Calculated properties

Within r2SCAN+rVV10, orthorhombic C₂H₅Li₂NO₆S (#33) is found to have a vibrational entropy (50 K) of 20 J/(mol K), a vibrational entropy (100 K) of 63 J/(mol K), a vibrational entropy (200 K) of 143 J/(mol K), a vibrational entropy (298 K) of 214 J/(mol K), a vibrational entropy (600 K) of 388 J/(mol K) and a vibrational entropy (1000 K) of 554 J/(mol K).